First-principles data

| formula | space group | case | method | remark | ΔE_f [eV] |
|---|---|---|---|---|---|
| TiSnO4 | Cm | neutral Sn vacancy, site 2a at 0.68 0 0.15, Sn-rich | DFT-r2SCAN | - | 9.62 |
| tetragonal MoPd3 | I4/mmm | Mo_{Pd}^{0} defect (site 2 of 2), 36-atom simulation cell, Mo-rich chemical potentials | DFT-PBEsol | - | 0.56 |
| orthorhombic BaF4Mg | Cmc2_1 | v_{Ba}^{0} defect, under barium-rich conditions | DFT-r2SCAN | - | 15.04 |
| tetragonal Ba4BrSbSe2 | I4/mmm | Sb_{i}^{0} defect, pure-element reservoirs, 32-atom supercell | DFT-HSE06 | doubtful: it includes the strain energy of another functional's geometry | 2.93 |